Computed values

Calculations on Hf3MoC4 in R-3m, No. 166 with r2SCAN yield a root mean square Fermi velocity of 4.06 10⁵ m/s, a plasma frequency for light polarized along a of 2.81 eV, a Drude plasma frequency for E ∥ b of 2.81 eV and an intraband plasma frequency for c-axis polarisation of 2.85 eV.
With r2SCAN, we obtain for heazlewoodite-type Ni3Se2 a root mean square Fermi velocity of 3.71 10⁵ m/s, a plasma frequency for light polarized along a of 3.27 eV, a Drude plasma frequency for E ∥ b of 3.27 eV and an intraband plasma frequency for c-axis polarisation of 3.28 eV.